{"compound": "Ni-Ga compound Ni2Ga", "space_group": "C2/m", "method": "DFT (r2SCAN)", "elastic tensor component C11 [GPa]": 292, "elastic tensor component C12 [GPa]": 172, "elastic tensor component C13 [GPa]": 114, "elastic tensor component C22 [GPa]": 283, "elastic tensor component C23 [GPa]": 133, "elastic tensor component C33 [GPa]": 319}
{"compound": "Ni-Rh-Pt compound Ni2Rh3Pt4", "space_group": "C2/m", "method": "DFT (r2SCAN)", "elastic tensor component C46 [GPa]": 4.1}
{"compound": "C14H16N2O2S", "space_group": "P-1", "method": "r2SCAN+rVV10", "elastic tensor component C24 [GPa]": 10.6, "elastic tensor component C25 [GPa]": 0.0, "elastic tensor component C26 [GPa]": 0.5, "elastic tensor component C34 [GPa]": -1.4, "elastic tensor component C35 [GPa]": 1.2, "elastic tensor component C36 [GPa]": 0.0}
{"compound": "C14H28CoNa2O20", "space_group": "P-1", "method": "r2SCAN+U+rVV10", "elastic tensor component C44 [GPa]": 16.0, "elastic tensor component C55 [GPa]": 15.5, "elastic tensor component C66 [GPa]": 9.5, "elastic tensor component C14 [GPa]": -1.7, "elastic tensor component C15 [GPa]": -2.2, "elastic tensor component C16 [GPa]": 3.7}
{"compound": "Y4C2SeS", "space_group": "P-6m2", "method": "DFT (r2SCAN)", "elastic tensor component C11 [GPa]": 206, "elastic tensor component C12 [GPa]": 60.0, "elastic tensor component C13 [GPa]": 51.1, "elastic tensor component C33 [GPa]": 227, "elastic tensor component C44 [GPa]": 72.1}
{"compound": "barium platinum oxide Ba4Pt3O9", "space_group": "P1", "method": "DFT (r2SCAN)", "elastic tensor component C24 [GPa]": -0.9, "elastic tensor component C25 [GPa]": -1.8, "elastic tensor component C26 [GPa]": 0.2, "elastic tensor component C34 [GPa]": -2.4, "elastic tensor component C35 [GPa]": 1.0, "elastic tensor component C36 [GPa]": -0.4}
{"compound": "CsMoO6P", "space_group": "Fddd", "method": "DFT (r2SCAN)", "elastic tensor component C11 [GPa]": 70.6, "elastic tensor component C12 [GPa]": 32.2, "elastic tensor component C13 [GPa]": 37.3, "elastic tensor component C22 [GPa]": 84.4, "elastic tensor component C23 [GPa]": 21.5, "elastic tensor component C33 [GPa]": 124}
{"compound": "La-Co-Pt compound La8Co3Pt", "space_group": "P1", "method": "DFT (r2SCAN)", "elastic tensor component C44 [GPa]": 9.6, "elastic tensor component C55 [GPa]": 16.2, "elastic tensor component C66 [GPa]": 10.3, "elastic tensor component C14 [GPa]": -4.1, "elastic tensor component C15 [GPa]": 4.9, "elastic tensor component C16 [GPa]": -0.8}